K4SeS5 (Cm) was studied in DFT-r2SCAN, where its mean radius of the first coordination shell around the potassium site equals 3.512 Å.